First-principles data

When a film of TiSe₂(0001) on SrTe(100) is calculated with r²SCAN+rVV10, the closest atomic contact across the interface is 3.31 Å and the dipole potential step across the interface is 0.852 eV.
When a film of ScGe(111) on hexagonal CdS(101̄0) is calculated with r²SCAN+rVV10, the closest atomic contact across the interface is 2.54 Å and the dipole potential step across the interface is -0.64 eV.
We ran r²SCAN+rVV10 on a film of Pt₂Si(112) on InGaSb₂(100) [zincblende (110)] and found that its closest atomic contact across the interface is 2.61 Å and its dipole potential step across the interface is 1.26 eV.
When R-3m Sb(0001) on Pbcm TlF(100) is calculated with r²SCAN+rVV10, the closest atomic contact across the interface is 3.69 Å and the dipole potential step across the interface is 0.23 eV.
We ran r²SCAN+rVV10 on I41/amd Sn(110) on Pnma SnSe(100) and found that its closest atomic contact across the interface is 3.24 Å and its dipole potential step across the interface is 0.11 eV.
We ran r²SCAN+rVV10 on a film of Cu₃Al(001) on NaYS₂(0001) and found that its closest atomic contact across the interface is 2.77 Å and its dipole potential step across the interface is 1.56 eV.
When a film of Si₂N₂O(100) on Ca₃BN₃(110), coincidence cell 2 is calculated with r²SCAN+rVV10, the closest atomic contact across the interface is 1.67 Å.
We ran r²SCAN+rVV10 on I-4 Ni3P(110) on C2/m AlNbO4(110) and found that its closest atomic contact across the interface is 1.96 Å and its dipole potential step across the interface is 0.00222 eV.